When a H interstitial defect complexed with a H interstitial defect in alpha-alumina is calculated with HSE06 hybrid DFT, the total magnetization for charge state q = +2 is 0 Bohr magnetons, the total magnetization for charge state q = 0 is 0 Bohr magnetons and the total magnetization for charge state q = -2 is 0 Bohr magnetons.